Calculated properties

We ran r2SCAN+rVV10 on Sb₂Te₃(0001) [R-3m] covered by PbTi₃O₇(001) [P2₁/m] and found that its ideal work of separation is 0.326 J m⁻², its shortest interfacial contact distance is 3.23 Å and its interface dipole potential is 0.318 eV.
We ran r2SCAN+rVV10 on InBO₃(10-11) [R-3c] covered by Se(10-10) [P3₁21] and found that its ideal work of separation is 0.44 J m⁻², its shortest interfacial contact distance is 2.71 Å and its interface dipole potential is -0.68 eV.
We ran r2SCAN+rVV10 on TiAl(101) on LaOBr(001) (matlockite structure) (remark: this method failed a lab check: a work of adhesion's change between two substrates) and found that its ideal work of separation is 0.34 J m⁻², its work of adhesion (capped at twice the metal surface energy) is 0.34 J m⁻² and its contact angle (CA) is 146 deg.
We ran r2SCAN+rVV10 on I4/mmm Mn3Ga(001) on Pm-3m SmRh(100) and found that its ideal work of separation is 3.88 J m⁻², its shortest interfacial contact distance is 2.37 Å and its ΔΦ (Mn₃Ga relative to SmRh) is 0.09 eV.
We ran r2SCAN+rVV10 on AlP(110) [F-43m] covered by PrAlO₃(10-14) [R-3c] and found that its ideal work of separation is 1.92 J m⁻², its shortest interfacial contact distance is 1.78 Å and its interface dipole potential is -1.83 eV.
We ran r2SCAN+rVV10 on P21/c ZrO2(11-1) on P2/c MgWO4(11-1) and found that its ideal work of separation is 1.57 J m⁻², its shortest interfacial contact distance is 1.97 Å and its interface dipole potential is 0.01 eV.
When GeSb₂Te₄(0001) [R-3m] covered by TmTl(110) [Pm-3m] is calculated with r2SCAN+rVV10 (remark: this method failed a lab check: work of separation), the ideal work of separation is 0.933 J m⁻².
When HfRu(100) [Pm-3m] covered by Co(100) [Fm-3m] is calculated with r2SCAN+rVV10, the ideal work of separation is 4.13 J m⁻², the shortest interfacial contact distance is 2.42 Å and the ΔΦ (Co relative to HfRu) is -0.05 eV.
We ran r2SCAN+rVV10 on Bi₄Ge₃O₁₂(100) [I-43d] covered by LaN(100) [Fm-3m] and found that its ideal work of separation is 1.44 J m⁻², its shortest interfacial contact distance is 1.81 Å and its interface dipole potential is -1.91 eV.
When Fm-3m Na2O(111) on P63/mmc MoTe2(0001) is calculated with r2SCAN+rVV10, the ideal work of separation is 0.298 J m⁻², the shortest interfacial contact distance is 3.11 Å and the interface dipole potential is -1.00 eV.
When Fm-3m Ag(111) on P63/m Si3N4(0001) is calculated with r2SCAN+rVV10 (remark: this method failed a lab check: work of separation), the ideal work of separation is 1.51 J m⁻².
We ran r2SCAN+rVV10 on Fm-3m LiF(100) on R-3m MgCN2(11-20) and found that its ideal work of separation is 0.547 J m⁻², its shortest interfacial contact distance is 2.04 Å and its interface dipole potential is -0.841 eV.
When BeTe(110) [F-43m] covered by ScRh₃(110) [Pm-3m] is calculated with r2SCAN+rVV10 (remark: this method failed a lab check: work of separation), the ideal work of separation is 2.35 J m⁻².
We ran r2SCAN+rVV10 on Ru(10-10) [P6₃/mmc] covered by NbIr₃(100) [Pm-3m], coincidence cell 3 and found that its ideal work of separation is 6.08 J m⁻², its shortest interfacial contact distance is 2.59 Å and its ΔΦ (NbIr₃ relative to Ru) is 0.171 eV.
When CaMg₂As₂(10-11) [P-3m1] covered by AgCd₂GaS₄(010) [Pmn2₁] is calculated with r2SCAN+rVV10, the ideal work of separation is 0.70 J m⁻², the shortest interfacial contact distance is 2.47 Å and the interface dipole potential is 1.66 eV.
When V₂B₃(010) [Cmcm] covered by Cu(111) [Fm-3m] is calculated with r2SCAN+rVV10, the ideal work of separation is 3.68 J m⁻², the shortest interfacial contact distance is 2.38 Å and the ΔΦ (Cu relative to V₂B₃) is 0.838 eV.